DFT results

Q: What does HSEsol give for NbVP$_2$ (space group P$\bar{3}$m1, #164)?
A: The cell volume V is 56.01 Å³ and the number of formula units Z is 1.